Calculated properties

## cubic ZrW₂O₈ [P2₁3, #198], P in an interstitial position
r2SCAN, against HSE06's band edges results
donor ionization energy: 1.54 eV
energy of the defect's acceptor level (E_VBM = 0): 3.64 eV
deepest defect level measured from the nearest band edge: 2.20 eV

## K2NaY2(AsO4)3 [I41/acd], Ge on As's site
r2SCAN, against HSE06's band edges results
donor ionization energy: 4.66 eV

## NdAlO3 [I4/mcm], interstitial Li
a hydrogen-like model (on r2SCAN's band mass) results
remark: a hydrogen-like estimate; 4f levels left out
donor ionization energy: 0.01 eV
deepest defect level measured from the nearest band edge: 0.01 eV

## tetragonal Cd₂OTe [I4̄2d, #122], F in an interstitial position
a hydrogen-like model (on r2SCAN's band mass) results
remark: a hydrogen-like estimate
donor ionization energy: 0.01 eV
deepest defect level measured from the nearest band edge: 0.01 eV

## tetragonal MgCd₂ZnSe₄ [I4̄, #82], Zn-site Li
r2SCAN+rVV10, against HSE06's band edges results
donor ionization energy: 2.08 eV
energy of the defect's acceptor level (E_VBM = 0): 0.15 eV
deepest defect level measured from the nearest band edge: 0.15 eV

## wurtzite ZnO [P63mc], interstitial Au
a hydrogen-like model (on r2SCAN's band mass) results
remark: a hydrogen-like estimate
donor ionization energy: 0.03 eV
deepest defect level measured from the nearest band edge: 0.03 eV

## Ag2HgSiTe4 [I-42m], interstitial Zn
a hydrogen-like model (on r2SCAN's band mass) results
remark: a hydrogen-like estimate
donor ionization energy: 0.00 eV
deepest defect level measured from the nearest band edge: 0.02 eV

## rhombohedral Ag₂Zn(CO₃)₂ [R3̄, #148], O-site N
r2SCAN, against HSE06's band edges results
donor ionization energy: 2.32 eV
deepest defect level measured from the nearest band edge: 0.97 eV
EA − EV of the dopant: 2.16 eV

## monoclinic TeSO₄ [Cc, #9], Te-site Mn
r2SCAN, against HSE06's band edges results
donor ionization energy: 2.83 eV
energy of the defect's acceptor level (E_VBM = 0): 1.36 eV
deepest defect level measured from the nearest band edge: 1.87 eV
defect-related photoluminescence (PL) peak energy: 0.94 eV
classical carrier capture barrier ΔEb: 0.16 eV